Calculated properties

compound & space group & system & functional & remark & result & measured \\
\hline
SrMgCu & C2/m & - & r2SCAN & - & bulk modulus K 30 GPa & - \\
NbWB$_2$ & Pmc2$_1$ & - & PBEsol & - & Debye temperature Θ$_D$ from the average sound velocity 617.8 K & - \\
Ba2SnNbO6 & Fm-3m & - & LDA (VWN) & - & density of states N(E) averaged over approximately E$_F$ ± 0.2 eV 0.186 states/eV per atom & - \\
Zn$_3$Ni$_5$Fe$_{16}$O$_{32}$ & P1 & - & r2SCAN+U & - & ⟨V$_{Bader}$⟩(Zn) 10.7 Å3; ⟨V$_{Bader}$⟩(Ni) 8.5 Å3; ⟨V$_{Bader}$⟩(Fe) 8.1 Å3; ⟨V$_{Bader}$⟩(O) 12.1 Å3 & - \\
Cs4CdHgBr2 & Amm2 & - & HSEsol & - & mean atomic volume 51 Å^3/atom & - \\
Rb$_2$AuPuO$_6$ & I4/mmm & - & r2SCAN+U & - & absolute local spin moment on Pu including SOC 0.95 μB & - \\
(1 1 0) Ga$_8$BiAs$_7$ surface & F-43m & terminated by a half layer of Ga, with Ga$_2$As$_4$ beneath and, on the other side, terminated by a half layer of Ga, with Ga$_4$BiAs$_3$ beneath & r2SCAN & - & average surface formation energy 0.69 J m-2; average isotropic surface stress (positive = tensile) 1.0 N/m & - \\
Ba$_4$RhAsI$_2$ & P2/m & - & r2SCAN+rVV10 & - & average electron effective mass 0.58 m0 & - \\
ScAl2GaO6 & R3 & - & PBEsol & - & ΔE$_f$ -2.9 eV per atom & - \\
SiS$_2$ (100)/cubic HfO$_2$ (111) & - & - & r2SCAN+rVV10 & - & ideal work of separation (W$_{sep}$) 0.166 J m-2; minimum distance across the interface d$_{min}$ 3.18 Å; interface dipole (ID) -0.170 eV & - \\
Sc$_5$MnIr$_6$ & Immm & - & r2SCAN & - & bulk modulus K 183 GPa & - \\
Y3RhTe & P21/m & - & r2SCAN+rVV10 & - & bare intraband plasma frequency ħω_p 2.26 eV; lowest unscreened intraband plasma energy over electric-field directions 1.86 eV; lowest bulk plasmon energy 13.46 eV; solar absorptance α$_s$ (opaque) 54 %; daylight transmittance of a 10 nm film 44 %; hyperbolic bandwidth 0.00 eV & - \\
Sc3WRe5 & Imma & (031) surface & r2SCAN & - & surface formation energy 2.8 J m-2 & - \\
ZrP$_2$S$_6$ & P4$_2$/m & interstitial H atom (H$_{i}$) & r2SCAN with HSE06 band edges & - & (1+/1-) defect level above the top of the valence band 1.81 eV; (1+/1-) defect level below the bottom of the conduction band 0.69 eV & - \\
AgSn$_3$Te$_4$ & P2/c & - & r2SCAN+rVV10 & - & mean atomic volume 29 Å^3/atom & - \\
Pd$_2$Si$_5$GeP$_4$ & P1 & -3% uniaxial deformation along [010] & r2SCAN & - & mean atomic volume 17 Å^3/atom & - \\
krypton (Kr) & Fm-3m & under 2 GPa pressure & HISS & - & computed E$_g$ (direct) 9.486 eV & Kr (solid, Fm-3m) at ambient pressure: band gap = 11.6 eV (single crystal) \\
NiNb$_2$S$_4$Se$_2$ & C2/m & - & r2SCAN+D3(BJ) & - & cell length a 12.09 Å; cell parameter along the b axis 3.313 Å; c-axis length 9.837 Å; mass density 4.990 g cm⁻³; mean NN distance 2.342 Å; mean interatomic distance between selenium and its 3 nearest neighbouring atoms 2.518 Å & - \\
monolayer MoSSe (S side down) on a Ca$_2$N electrode & - & - & r2SCAN+rVV10 with HSE06 band edges & this method failed a lab check: a barrier's change between two contacts, against spectra & n-type SBH 0.428 eV; p-type SBH 1.519 eV & - \\
Mn$_4$Co$_8$Al$_3$Ge & R-3m & - & r2SCAN & - & mean Bader effective charge Q$_B$ of Mn 0.47 e; mean Bader effective charge Q$_B$ of Co -0.96 e; mean Bader effective charge Q$_B$ of Al 1.94 e; mean Bader effective charge Q$_B$ of Ge -0.07 e & - \\
Zn$_3$TeSe$_2$ & Cc & Se vacancy (V$_{Se}$), Wyckoff site 4a, x = 0.39, y = 0.42, z = 0.13 & r2SCAN+rVV10 with HSE06 band edges & further charges may be stable & ZPL (h⁺ capture at q = +1) 1.36 eV; reorganization energy for hole capture by the q = +1 defect 1.25 eV; average vibrational quantum for hole capture by a center of charge +1 11 meV; Huang–Rhys factor (lower bound) for hole capture in the +1 charge state 114.3; classical nonradiative hole-trapping barrier (defect charge +1 before capture) 0.00 eV & - \\
MgNi$_2$O$_4$ & I4$_1$/amd & calculated at 600 K & r2SCAN+U & - & lattice thermal conductivity along the a axis 11 W/m-K; lattice thermal conductivity along [010] 11 W/m-K; κ$_L$ along c 8.3 W/m-K & - \\
stannite-type Cu$_2$CdSiTe$_4$ & - & - & DD-RSH-CAM with spin-orbit coupling & - & computed energy gap 1.3 eV & - \\
Sr$_2$CaAsN & Imma & - & r2SCAN+rVV10 & - & formation energy relative to the convex hull 16 meV per atom; E$_{coh}$ 3.98 eV per atom; mass density 4.16 g cm⁻³ & - \\